Simulation summary

With r²SCAN, we obtain for monoclinic SmRbP₄O₁₂ (C2/c) a compression modulus of 35 GPa.

With r²SCAN+rVV10, we obtain for hexagonal YGdH₂I₄ (P-6m2) a compression modulus of 26 GPa.

Calculations on monoclinic PbAgBrCl₂ (P2₁/m) with HSE yield a calculated band-gap energy of 3.31 eV.

With r²SCAN, we obtain for monoclinic MgSc₄Y₅ (P2/m) (remark: metallic, and in good metals electrons carry most of the heat) a bulk-to-shear modulus ratio of 1.67, a longitudinal wave speed c_L of 4.70 km/s, a transverse elastic wave velocity v_t of 2.71 km/s, an average speed of sound of 3.01 km/s, a characteristic Debye temperature Θ of 292 K and a minimum lattice thermal conductivity of 0.60 W/m·K.